Calculations on PbRu(PO4)2 [C2/m] with r²SCAN yield an avg. Bader charge (Pb) of 1.60 e, an avg. Bader charge (Ru) of 2.02 e, an avg. Bader charge (P) of 3.86 e and an avg. Bader charge (O) of -1.42 e. With r²SCAN, we obtain for Cu3Zn [I4/mmm] an avg. Bader charge (Cu) of -0.08 e and an avg. Bader charge (Zn) of 0.23 e.